Calculated properties

* YSc3(BO3)4 (space group P-1), holes: HSE06 + spin-orbit coupling peak thermoelectric power factor per relaxation time at 300 K 21 ×10¹⁰ W/(m K² s), peak thermoelectric power factor per relaxation time at 600 K 30 ×10¹⁰ W/(m K² s), peak thermoelectric power factor per relaxation time at 900 K 31 ×10¹⁰ W/(m K² s)